Calculated properties

Q: What does r2SCAN give for BaAg2Ta2O7 in I4/mmm?
A: The computed least direct gap is 1.79 eV and the computed band gap with spin-orbit coupling is 1.53 eV.